Calculated properties

| Formula | Symmetry | Theory | Result |
|---|---|---|---|
| Sc2HfFe | Cmcm | r²SCAN | E_hull 128 meV/atom; cohesive energy 4.74 eV/atom; N(EF) 0.83 per eV per atom; unenhanced Sommerfeld coefficient γ 7.84 mJ/(mol K²); D_calc 6.71 g/cc; formation energy with SOC 0.029 eV/atom |
| Ti6NbSn | Amm2 | r²SCAN | E_hull 49 meV/atom; cohesive energy 4.86 eV/atom; N(EF) 0.81 per eV per atom; unenhanced Sommerfeld coefficient γ 15.20 mJ/(mol K²); D_calc 5.81 g/cc; formation energy with SOC -0.130 eV/atom |
| Sc2AgAl | P4/mmm | r²SCAN | E_hull 2 meV/atom; cohesive energy 4.00 eV/atom; N(EF) 0.57 per eV per atom; unenhanced Sommerfeld coefficient γ 5.36 mJ/(mol K²); D_calc 4.73 g/cc |
| Sc5HfAl3 | P6_3/mcm | r²SCAN | E_hull 19 meV/atom; cohesive energy 4.49 eV/atom; N(EF) 0.88 per eV per atom; unenhanced Sommerfeld coefficient γ 18.63 mJ/(mol K²); D_calc 4.27 g/cc; formation energy with SOC -0.352 eV/atom |